Simulation summary

We ran r²SCAN on a dilute Cr solute in Ti5NiSb3 in P63/mcm (remark: it replaces Ni) and found that its solution enthalpy at the solid solubility limit is 0.88 eV and its misfit volume ΔV is 1.4 Å³ per solute atom.
When palladium dissolved at low concentration in intermetallic Mo3Al8 in No. 12 is calculated with r²SCAN (remark: it replaces Mo), the solution enthalpy at the solid solubility limit is 0.77 eV and the misfit volume ΔV is 0.1 Å³ per solute atom.
When phosphorus dissolved at low concentration in WC-type NbN is calculated with r²SCAN (remark: it replaces N), the solution enthalpy at the solid solubility limit is 2.52 eV and the misfit volume ΔV is 10.5 Å³ per solute atom.
When a dilute S solute in CsCl-type RuSi in Pm-3m is calculated with r²SCAN (remark: it replaces Si), the solution enthalpy at the solid solubility limit is 2.39 eV and the misfit volume ΔV is 2.2 Å³ per solute atom.
We ran r²SCAN on a dilute W solute in YSi2 in P6/mmm (remark: it replaces Si) and found that its solution enthalpy at the solid solubility limit is 1.75 eV, its misfit volume ΔV is 7.2 Å³ per solute atom and its maximum binding energy between the solute and a neighbouring vacancy is -0.51 eV.
When copper dissolved at low concentration in yttrium boride YB4 in No. 127 is calculated with r²SCAN (remark: it replaces Y), the solution enthalpy at the solid solubility limit is 1.33 eV and the misfit volume ΔV is 0.0 Å³ per solute atom.
We ran r²SCAN on yttrium dissolved at low concentration in L10 IrMn in No. 123 (remark: it replaces Mn) and found that its solution enthalpy at the solid solubility limit is 2.40 eV and its misfit volume ΔV is 14.1 Å³ per solute atom.
We ran r²SCAN on a dilute Sn solute in Co2FeAl in Fm-3m (remark: it replaces Al) and found that its solution enthalpy at the solid solubility limit is 0.38 eV and its misfit volume ΔV is 7.9 Å³ per solute atom.